DFT results

When In4P2AsSb (P3m1) is calculated with GGA-PBEsol, the unit-cell volume is 226.0 Å³ and the number of formula units Z is 1.
When Sn₃GeO₈ (#65) is calculated with SevenNet-0 (machine-learned potential), the volume of the unit cell is 284.3 Å³, the number of formula units Z is 2 and the volume per atom is 11.85 Å³.
When Li4ScMgBi3 (R3m) is calculated with r²SCAN+rVV10, the cell volume V (hexagonal axes) is 608.9 Å³ and the number of formula units Z is 3.
When BaCdW₂O₈ (#82) is calculated with PET-MAD-S 1.6 (machine-learned potential), the unit-cell volume is 348.7 Å³, the number of formula units Z is 2 and the volume per atom is 14.53 Å³.